Computed values

Q: What does r²SCAN+U give for monoclinic Na₃Mn(BO₃)(PO₄) (space group P2₁/m)?
A: The calculated least direct gap is 2.12 eV.

Task: estimate the r²SCAN result for TiPd14Sn (space group P4/mmm).
Answer: field gradient Vzz (Ti) -1.62 ×10²¹ V/m², field gradient's asymmetry (Ti) 0.00, quadrupole coupling size (Ti) 9.68 MHz, highest NQR line (Ti) 2.07 MHz, field gradient Vzz (Sn) -2.04 ×10²¹ V/m² and field gradient's asymmetry (Sn) 0.00